Calculated properties

| compound | symmetry | functional | magnetic moment [μB per formula unit] |
|---|---|---|---|
| KPdOsCl7 | P42/mmc | r2SCAN | 0.00 |